Simulation summary

K$_2$CrSe$_2$ (Immm) by DFT-PBE -> D$_{calc}$ 3.31 g cm⁻³, ΔE vs. competing phases 77 meV atom⁻¹, crystal binding energy relative to isolated atoms 3.04 eV per atom
Hf2GeSb3 (P-4m2) by DFT-r2SCAN -> D$_{calc}$ 9.87 g cm⁻³, ΔE vs. competing phases 4 meV atom⁻¹, crystal binding energy relative to isolated atoms 4.53 eV per atom, DOS at E$_F$ 0.32 per eV per atom
Nb$_{20}$Al$_4$Sn$_{12}$O (P$\bar{6}$2m), no spin by DFT-r2SCAN -> D$_{calc}$ 8.30 g cm⁻³, crystal binding energy relative to isolated atoms 5.27 eV per atom, DOS at E$_F$ 0.426 per eV per atom
GeSiH$_6$Br$_2$ (Pmc2$_1$) by r2SCAN+D4 -> D$_{calc}$ 2.51 g cm⁻³
AgCuCl$_2$ (R3m) by r2SCAN+rVV10 -> D$_{calc}$ 4.89 g cm⁻³, crystal binding energy relative to isolated atoms 3.09 eV per atom
TlNi$_2$Se$_2$ (I4/mmm), no spin by DFT-r2SCAN -> D$_{calc}$ 7.92 g cm⁻³, crystal binding energy relative to isolated atoms 3.58 eV per atom, DOS at E$_F$ 0.898 per eV per atom
Ba$_5$Te$_2$O$_{11}$ (Immm) by r2SCAN+rVV10 -> D$_{calc}$ 6.24 g cm⁻³, ΔE vs. competing phases 48 meV atom⁻¹, crystal binding energy relative to isolated atoms 5.08 eV per atom
TlOF (P4/nmm) by DFT-PBE -> D$_{calc}$ 8.90 g cm⁻³, ΔE vs. competing phases 57 meV atom⁻¹, crystal binding energy relative to isolated atoms 3.22 eV per atom, DOS at E$_F$ 0.06 per eV per atom [expt.: TlOF (cubic, I213): density = 9.9 g/cm³]